First-principles data

According to r2SCAN meta-GGA, Ti8Nb in I4/mmm, No. 139 has a unit cell volume of 313.6 Å³ and a number of atoms in the cell of 18.
According to MACE-MPA-0 (machine-learned potential), GaSc2AlO6 in R3, No. 146 has a unit cell volume (hexagonal axes) of 315.2 Å³, a number of formula units Z of 3 and a volume per atom of 10.51 Å³.
At the vdW-DF-cx level, InGeTe3 in P-31m, No. 162 shows a unit cell volume (Z = 2) of 314.5 Å³.
At the r2SCAN meta-GGA level, Ca2CdH6 in Fm-3m, No. 225 shows a unit cell volume of 404.9 Å³, a number of formula units Z of 4 and a volume per atom of 11.25 Å³.